Calculated properties

According to optB86b-vdW, Cu4ZrTe4 [I-42m] has an elongation of the Wulff shape of 1, an equilibrium morphology flatness of 1.04, an average surface energy of the equilibrium crystal shape of 0.59 J/m2, a formation energy at a particle size of 5 nm of -0.166 eV/atom and an equilibrium morphology sphericity of 0.94.